* Sr5Sn2Bi2 (Cmce): r²SCAN+rVV10 volume 37 Å³/atom
* La4BiNTe (Cmcm): r²SCAN+rVV10 states at Fermi level with spin-orbit coupling 0.60 per eV per atom